Simulation summary

compound	space group	functional	result
orthorhombic Cd3MgSeTe3	Amm2, #38	DFT (r2SCAN)	unit-cell volume 531.8 Å³; number of formula units Z 2
tetragonal Eu4Ga16Rh3	P4/mmm, #123	PBE+U	unit cell volume (Z = 1) 450.3 Å³
orthorhombic MoW3	Cmmm, #65	DFT (r2SCAN)	unit cell volume 126.7 Å³; number of formula units Z 2
V2W3Sn	Cmmm	DFT-PBEsol	volume of the unit cell (12 atoms) 184.7 Å³
trigonal Ta4V5	P-3m1, #164	DFT (r2SCAN)	unit cell volume (9 atoms) 139.0 Å³
cubic As4Zr3	I-43d, #220	DFT-PBEsol	unit-cell volume (28 atoms) 527.8 Å³
tetragonal Ga4ScTa2	I4/mmm, #139	DFT (r2SCAN)	unit cell volume 239.4 Å³; number of formula units Z 2
Cs2CaTe2	Ibam	DFT-PBEsol	unit cell volume (Z = 4) 963.8 Å³; volume per atom 48.19 Å³
monoclinic AlGa4In	C2/m, #12	DFT (r2SCAN)	unit cell volume (Z = 4) 496.6 Å³
cubic AgLi2Y	F-43m, #216	MS2	cell volume V (16 atoms) 332.1 Å³
LaRh2O6	P-31m	DFT (r2SCAN)	unit cell volume (9 atoms) 120.0 Å³
monoclinic Sn2SrTe3	C2/m, #12	AM05	cell volume (Z = 2) 400.8 Å³; volume per atom 33.40 Å³
hexagonal Fe6Ge6Nb	P6/mmm, #191	SevenNet-0 (machine-learned potential)	unit cell volume 177.2 Å³; number of atoms in the cell 13
orthorhombic Cu5FePd6	Cmmm, #65	DFT (r2SCAN)	unit-cell volume (Z = 2) 319.7 Å³
GeSi3	R3m	DFT-PBEsol	volume of the unit cell (hexagonal axes) 247.5 Å³; number of formula units Z 3
orthorhombic LiRh3	Imm2, #44	PET-MAD-S 1.6 (machine-learned potential)	cell volume 105.7 Å³; number of formula units Z 2